Calculated properties

Calculations on YZrS3 in Pnma, No. 62 with HSE yield a calculated bandgap energy of 0.17 eV. With evGW0@r2SCAN, we obtain for NaGaCl3Br in Cm, No. 8 (-3.6% [010] uniaxial strain, lateral dimensions fixed) a calculated bandgap energy of 7.36 eV. Calculations on Ba2TiGeO6 in Fm-3m, No. 225 with r²SCAN yield a calculated bandgap energy of 3.03 eV. Calculations on TeS2 in R-3m, No. 166 with r2SCAN+rVV10 yield a calculated bandgap energy of 0.47 eV. With r²SCAN, we obtain for Ti3Mn5B2 in P4/mbm, No. 127 a calculated bandgap energy of 0.00 eV. With HSE, we obtain for MgHg(SO4)2 in C2/m, No. 12 a calculated bandgap energy of 4.60 eV. With TPSS, we obtain for PdCoNi6 in Pmm2, No. 25 a calculated bandgap energy of 0.00 eV. With TASK, we obtain for BeCdZn2Se4 in Pmm2, No. 25 a calculated bandgap energy of 2.85 eV.